vdW-DF2 run on PbF2 in Fm-3m finished: formation energy = -2.66 eV per atom [measured: formation enthalpy -676.13 kJ/mol (beta)]
HSE06 run on monoclinic Cu2HgSiSeS2Te in Cm, no. 8, under uniaxial strain of -1.5% in the [100] direction finished: computed band gap = 1.20 eV
r2SCAN+D3(BJ) run on monoclinic ZrSnS4 in C2/m, no. 12, free-standing 2D crystal, 1L nanosheet finished: cleavage energy = 0.31 J/m²
r2SCAN run on trigonal TlScCdF6 in P312, no. 149, keeping the CsScCdF6 lattice finished: lowest optical phonon at the zone centre (negative if imaginary) = 20.66 cm⁻¹
r2SCAN+rVV10 run on BiSF in Pnma finished: formation energy = -1.44 eV per atom
HSE06 run on cubic Al4SbAs3 in P-43m, no. 215, XPS Sb 3d5/2 signal finished: binding energy from the valence band top = 524.16 eV
r2SCAN run on tetragonal Y4Sc in I4/mmm, no. 139 finished: unscreened plasma energy of free electrons = 2.75 eV, least unscreened plasma energy over polarisations = 1.28 eV, lowest plasmon = 12.46 eV, plasmonic quality −ε1/ε2 at 633 nm = 0.07, sunlight absorbed by an opaque piece = 47 %, daylight through a 10 nm film = 32 %
r2SCAN+rVV10 shifted to the HSE06 gap run on monoclinic LiYI4 in C2/m, no. 12 finished: refractive index at long wavelengths = 2.07, electronic permittivity = 4.28, refractive index at 589 nm = 2.15, birefringence at long wavelengths = 0.071, birefringence at 589 nm = 0.090, Abbe number = 17
r2SCAN+rVV10 run on triclinic ZnF6 in P-1, no. 2 finished: mean Bader charge (Zn) = 1.51 e, mean Bader charge (F) = -0.25 e
r2SCAN + spin-orbit coupling run on hexagonal SrGaSbO in P6_3mc, no. 186, mobile holes (h⁺) finished: Seebeck coefficient at 600 K (doping 1e+18 per cm³) = 472 μV/K, Seebeck coefficient at 600 K (doping 1e+19 per cm³) = 279 μV/K, Seebeck coefficient at 600 K (doping 1e+20 per cm³) = 113 μV/K
a dielectric-dependent hybrid + spin-orbit coupling run on Ba0.5Ca0.5Hf0.25Sn0.75O3/KNbO3 on KTa0.5Nb0.5O3(001) finished: hole barrier from the first layer into the second = -0.614 eV, computed first layer's gap = 5.25 eV, computed second layer's gap = 2.90 eV
r2SCAN with HSE06 band edges run on Cu3VSe4 in P-43m, interstitial V (remark: further charges may be stable) finished: unpaired electrons (charge +2) = 3, unpaired electrons (charge -1) = 4
r2SCAN run on SrMg2Cu2Sn2 in R-3m finished: interband ε2 (0.5 eV) = 4.6, interband ε2 (0.75 eV) = 2.8, interband ε2 (1 eV) = 3.1, interband ε2 (1.25 eV) = 8.5, interband ε2 (1.5 eV) = 10, interband ε2 (2 eV) = 19
HSE06 run on tetragonal Ba3SiO5 (tribarium silicate) in I4/mcm, no. 140, silicon vacancy (VSi) finished: transition level above valence band (+2/+1) = 0.55 eV, transition level below conduction band (+2/+1) = 4.47 eV, transition level above valence band (+1/0) = 1.16 eV, transition level below conduction band (+1/0) = 3.85 eV, transition level above valence band (0/-2) = 1.58 eV, transition level below conduction band (0/-2) = 3.43 eV
r2SCAN + spin-orbit coupling run on monoclinic VF3 (vanadium(III) fluoride) in C2/c, no. 15 finished: orbital moments (spins along b, V) = -0.032 μB
r2SCAN+rVV10 run on Gd3NbO7(111) [Cmcm] on a GdNbO4(110) [C2/c] substrate finished: work of separation = 3.04 J/m², shortest distance across = 2.21 Å
r2SCAN, Reuss's bound at 300 K run on V3B2 in P4/mbm finished: Reuss bulk modulus at 300 K by r2SCAN = 260.6 GPa
r2SCAN run on monoclinic Zn2Ga5Al5 in C2/m, no. 12 finished: permittivity at 633 nm (ε1) = -42, permittivity at 633 nm (ε2) = 31
r2SCAN + spin-orbit coupling run on hexagonal SrBe3O4 in P-62c, no. 190, free carriers (electrons) finished: highest power factor over relaxation time (with a coefficient of at least 100 microvolt per K, 900 K) = 14 ×10¹⁰ W/(m K² s)
r2SCAN run on tetragonal Ca2Pt4CuGe3 in P-4m2, no. 115 finished: electrons per atom (filled shells, Ge 4p) = 3.1, band centre from the Fermi level (filled shells, Ge 4p) = -4.01 eV
r2SCAN+rVV10 run on monoclinic C16H12CuN8 in C2/c, no. 15 finished: shear modulus = 4.4 GPa, Young's modulus = 12.2 GPa, Poisson ratio = 0.37, density = 1.58 g/cm³, hydrostatic bulk modulus = 13.8 GPa, universal anisotropy index = 2.0
HSE06, as a correction to r2SCAN+rVV10 run on monoclinic ZrS3 (zirconium trisulfide) in P2_1/m, no. 11, (0 0 1) surface plane finished: surface ionisation energy by HSE06 = 6.47 eV, surface electron affinity by HSE06 = 4.60 eV
r2SCAN+U run on monoclinic Li2CuCdF6 in C2/c, no. 15 finished: computed least direct gap = 3.10 eV
r2SCAN run on monoclinic Ca8RhZn2 in C2/m, no. 12 finished: elastic constant (C46) = 2.6 GPa
r2SCAN run on CaLa4Sn15 in P4/mmm finished: states at the Fermi level = 0.60 per eV per atom
r2SCAN run on tetragonal Zr2AgAl in I4/mmm, no. 139 finished: permittivity at 633 nm (ε1) = 0.61, permittivity at 633 nm (ε2) = 13
r2SCAN run on monoclinic Na2Li3AuO4 in C2/m, no. 12 finished: energy above hull = 24 meV/atom, cohesive energy = 3.66 eV/atom, density = 4.62 g/cm³, formation energy with spin-orbit coupling = -1.501 eV/atom
r2SCAN run on cubic CaLa3H8 in Pm-3m, no. 221 finished: density = 4.38 g/cm³, energy above competing phases = 18 meV/atom, cohesive energy = 3.42 eV/atom, states at Fermi level = 0.29 per eV per atom
HSE06 run on rhombohedral Ra2EuB6O12 in R-3, no. 148 finished: computed least direct gap = 1.98 eV
r2SCAN+U run on monoclinic MgCo2(AsO4)2 in C2/m, no. 12 finished: computed band gap = 2.89 eV
r2SCAN+rVV10 run on monoclinic C4H3N3O4 in P2_1/c, no. 14 finished: mean Bader charge (C) = 1.12 e, mean Bader charge (H) = 0.43 e, mean Bader charge (O) = -0.87 e, mean Bader charge (N) = -0.77 e
vdW-DF-cx run on hexagonal NaAgLiSb in P6_3mc, no. 186 finished: elastic Debye temperature = 238.6 K